Simulation summary

[WC] V-Al compound VAl (Cmmm): cell volume (Z = 2) = 55.39 Å³
[HSE] yttrium indate (P6₃/mmc): volume of the unit cell (10 atoms) = 140.7 Å³
[r²SCAN] manganese lead antimonide Mn₄PbSb₃ (P6̄m2): unit-cell volume = 176.2 Å³, number of formula units Z = 1
[r²SCAN] ScSH (P6̄m2): conventional cell volume = 37.54 Å³, number of formula units Z = 1
[GGA-PBEsol] sodium magnesium phosphide Na₂MgP (P4/nmm): cell volume V = 398.4 Å³, number of formula units Z = 4, volume per atom = 24.90 Å³
[GGA-PBEsol] Zn₄TeSSe₂ (Cm): unit cell volume (16 atoms) = 365.6 Å³, volume per atom = 22.85 Å³
[PET-OMAD-S (machine-learned potential)] Pt-Rh-Cu compound Pt₂RhCu₅ (I4/mmm): volume of the conventional unit cell (Z = 2) = 201.9 Å³
[GGA-PBEsol] Li-Mg compound Li₁₇Mg₁₂ (I4̄3m): unit cell volume (58 atoms) = 1192 Å³
[optB88-vdW] 2H-tungsten(IV) selenide: conventional cell volume = 127.1 Å³, number of formula units Z = 2
[r²SCAN] La-In-Al compound La₆In₂Al (P6̄2m): volume of the conventional unit cell = 301.0 Å³, number of atoms in the cell = 9
[r²SCAN+rVV10] SrIn2Te2Se2 (Cccm): conventional cell volume (Z = 4) = 913.9 Å³, volume per atom = 32.64 Å³
[GGA-PBE] zirconium titanium molybdenum nitride ZrTi₂Mo₃N₆ (P3m1): conventional cell volume = 123.1 Å³, number of atoms in the cell = 12